Simulation summary

Q: What does r2SCAN+rVV10 give for PbMg(BO3)2 in R-3?
A: The cell volume per atom is 10.0 A^3/atom.